- Sb in place of P at the interface of Au(001) on InP(001), 1.43×10¹⁴ per cm²: DFT (r2SCAN) (remark: an idealized interface; this method failed its lab check on Si and Ge) electron injection barrier at the contact 0.33 eV, valence-band Schottky barrier 0.70 eV
- Pb(111) in contact with MgF2(100): r²SCAN+rVV10 with HSE06 band edges Schottky barrier height for electrons 1.83 eV
- AlB2-type ThNi2(10-11) on top of cubic BeSe(100): r²SCAN+rVV10 with HSE06 band edges (remark: this method failed a lab check: a barrier's change between two metals on one substrate) Schottky barrier height for electrons 1.60 eV, Schottky barrier height for holes 1.73 eV
- anti-ThCr2Si2-type La2BiO2(103) on top of tetragonal TbPO4(110): r²SCAN+rVV10 with HSE06 band edges (remark: this method failed a lab check: a barrier's change between two metals on one substrate; 4f levels left out) Schottky barrier height for electrons 2.83 eV, Schottky barrier height for holes 5.07 eV
- Tl(10-10)/1L-arsenene: r²SCAN+rVV10 with HSE06 band edges (remark: this method failed a lab check: a barrier's change between two contacts, against spectra) Schottky barrier height for electrons 0.499 eV, Schottky barrier height for holes 1.61 eV
- amorphous Ga0.8Al0.2O0.91N0.39 on 4H-SiC: r²SCAN with hybrid band edges (remark: a learned potential made the glass; this method failed a lab check: barrier for electrons) conduction band offset (barrier for electrons) -0.72 eV
- cubic CoSi2(110) on top of rhombohedral GeTe(11-20): r²SCAN+rVV10 with HSE06 band edges (remark: this method failed a lab check: a barrier's change between two metals on one substrate) Schottky barrier height for electrons 0.70 eV
- tetragonal MoSi2(101) on top of cubic Cu3VS4(110): r²SCAN+rVV10 with HSE06 band edges (remark: this method failed a lab check: a barrier's change between two metals on one substrate) Schottky barrier height for electrons 0.70 eV, Schottky barrier height for holes 1.30 eV
- AuSn on diamond(111): r²SCAN with HSE06 band edges (remark: this method failed its lab check) Schottky barrier height for electrons 3.98 eV, Schottky barrier height for holes 1.32 eV
- Fddd TiSi2(111) on Pm-3m Ca3SnO(100): r²SCAN+rVV10 with HSE06 band edges (remark: this method failed a lab check: a barrier's change between two metals on one substrate) Schottky barrier height for electrons 0.72 eV, Schottky barrier height for holes -0.48 eV
- cubic Ca(110) on top of orthorhombic RuSb2(110): r²SCAN+rVV10 with HSE06 band edges (remark: this method failed a lab check: a barrier's change between two metals on one substrate) Schottky barrier height for electrons -0.0287 eV, Schottky barrier height for holes 0.550 eV
- ZnTe(001) covered by Y3Au2: r²SCAN with HSE06 band edges (remark: this method failed its lab check) Schottky barrier height for electrons 1.03 eV, Schottky barrier height for holes 0.93 eV
- c-BN(001) covered by PtBi2: r²SCAN with HSE06 band edges (remark: this method failed its lab check) Schottky barrier height for electrons 2.43 eV, Schottky barrier height for holes 3.35 eV
- ZrC(100)/1L-WSe2: r²SCAN+rVV10 with HSE06 band edges (remark: this method failed a lab check: a barrier's change between two contacts, against spectra) Schottky barrier height for electrons 0.568 eV, Schottky barrier height for holes 1.18 eV
- Fe(110) on ZnAl2O4(001) (spinel structure): r²SCAN+rVV10 with HSE06 band edges Schottky barrier height for electrons 2.39 eV
- 6H-SiC(000-1) covered by HfRh: r²SCAN with HSE06 band edges (remark: this method failed its lab check) Schottky barrier height for electrons 1.88 eV, Schottky barrier height for holes 1.03 eV